{"compound": "Ce3NaK4O8", "space_group": "R-3m, #166", "method": "r2SCAN+U", "Drude plasma energy ħΩ_p [eV]": 0.26, "√⟨v_F²⟩ [×10⁵ m/s]": 0.25, "bulk resistivity × electron mean free path [×10⁻¹⁶ Ω m²]": 200, "plasma frequency along the direction where it is lowest [eV]": 0.06, "Drude plasma energy (maximum over directions) [eV]": 0.31, "resistivity × MFP along the best axis [×10⁻¹⁶ Ω m²]": 137}
{"compound": "IrCo3Sc2", "space_group": "P63/mmc, #194", "method": "DFT-r2SCAN", "shear modulus of elasticity [GPa]": 57, "Young's modulus [GPa]": 153}
{"compound": "Ga2Ni2MgLa", "space_group": "P-3m1, #164", "system": "pressure: 3 GPa", "method": "PET-OMat-S (machine-learned potential)", "volume per atom [A^3/atom]": 18}
{"compound": "Sn3Zn4MgBa2", "space_group": "P-4m2, #115", "method": "DFT-r2SCAN", "mass per unit volume [g/cm³]": 6.03}
{"compound": "Zr5Cl4", "space_group": "P-3m1, #164", "method": "DFT-r2SCAN", "net magnetization [μ_B/atom]": 0.0}
{"compound": "GaPtRuHf", "space_group": "I-4m2, #119", "method": "DFT-r2SCAN", "remark": "metallic, and in good metals electrons carry most of the heat", "B/G ratio": 2.50, "longitudinal wave velocity [km/s]": 4.74, "vt [km/s]": 2.42, "Debye sound velocity vD [km/s]": 2.71, "θD [K]": 323, "minimum lattice thermal conductivity κ_min [W/mK]": 0.85}
{"compound": "CaFe2O4-type SrY2O4(100)/chalcopyrite CaGeN2(110) heterostructure", "method": "r2SCAN+rVV10 with HSE06 band edges", "VBO (SrY2O4 − CaGeN2) [eV]": -1.47, "CBO (SrY2O4 − CaGeN2) [eV]": -0.18}
{"compound": "wurtzite InP", "space_group": "P63mc", "system": "interstitial H, in the growth that favours it most", "method": "r2SCAN+rVV10 with HSE06 band edges", "formation energy for EF in the middle of the band gap [eV]": 1.70}
{"compound": "Al4P2AsSb", "space_group": "R3m, #160", "method": "DFT-r2SCAN", "remark": "doubtful", "lattice contribution to the c-axis thermal conductivity at 300 K [W/mK]": 18.91}
{"compound": "delta′-NbN", "space_group": "P63/mmc", "system": "+1.5% uniaxial strain along [1-100]", "method": "CHGNet 0.3.0 (machine-learned potential)", "softest optical mode frequency at q = 0 (negative if unstable) [cm-1]": 80.63}
{"compound": "Sr2ZnPtO6", "space_group": "C2/m", "method": "DFT-r2SCAN", "DOS(EF) (with SOC) [per eV per atom]": 0.26}
{"compound": "PbAlHf4", "space_group": "I422, #97", "method": "MACE-MPA-0 (machine-learned potential)", "softest optical mode frequency at q = 0 (negative if unstable) [cm-1]": 24.98}
{"compound": "ScSiSe3", "space_group": "R-3, #148", "system": "H_i center", "method": "r2SCAN+rVV10 with HSE06 band edges", "full width at half maximum of the emission band at 300 K for electron capture at charge 0 [eV]": 0.37}
{"compound": "Y5Ru2Au", "space_group": "I4/mcm", "method": "DFT-r2SCAN", "volume per atom [A^3/atom]": 24}
{"compound": "SnMnCl4", "space_group": "Pmn21, #31", "method": "r2SCAN+U+rVV10", "net magnetization [μ_B/atom]": 0.0}
{"compound": "AlRb3Se3", "space_group": "C2/m, #12", "method": "r2SCAN+rVV10", "Al–Se nearest-neighbor distance [Å]": 2.36, "Rb–Se nearest-neighbor distance [Å]": 3.29}
{"compound": "yttrium hypocarbide electride", "method": "DFT (LDA)", "electronic density of states near the Fermi level (within about 0.2 eV) [states/eV per atom]": 0.927, "Fermi-surface average of vF [10⁵ m/s]": 2.375}
{"compound": "Ag6Zn", "space_group": "R-3m", "method": "DFT-r2SCAN", "remark": "elastically unstable", "C11 [GPa]": 146, "C12 [GPa]": 90.5, "C13 [GPa]": 69.0, "C33 [GPa]": 174, "C44 [GPa]": 10.3, "C14 [GPa]": 22.5}
{"compound": "Au2Pd7Ta3", "space_group": "I4/mmm, #139", "method": "DFT-r2SCAN", "DOS at the Fermi level [per eV per atom]": 0.42}
{"compound": "Bi3Sc5", "space_group": "P63/mcm, #193", "method": "DFT-r2SCAN", "formation enthalpy [eV atom⁻¹]": -0.7}
{"compound": "Cu6TlO8I", "space_group": "Fm-3m, #225", "method": "DFT-r2SCAN", "Tl-6s N(EF) per eV per Tl atom": 0.00, "Tl-6p N(EF) per eV per Tl atom": 0.030, "Cu-3d N(EF) per eV per Cu atom": 0.27, "I-5p N(EF) per eV per I atom": 0.038, "O-2p N(EF) per eV per O atom": 0.26}
{"compound": "SnZn2Ag4", "space_group": "I4/mmm, #139", "method": "DFT-r2SCAN", "formation enthalpy [eV atom⁻¹]": 0.1}
{"compound": "PuBa2CsO5", "space_group": "Immm, #71", "method": "r2SCAN+U", "abs(m_spin) on Pu (SOC) [Bohr magnetons]": 2.60}
{"compound": "silicon(IV) sulfide (SiS2)", "space_group": "P21/c, #14", "system": "Si_S center, crystallographic site 4e, x/a = 0.23, y/b = 0.61, z/c = 0.51", "method": "r2SCAN+rVV10 with HSE06 band edges", "remark": "further charges may be stable", "full width at half maximum of the emission band at 300 K for electron capture at charge +1 [eV]": 0.45}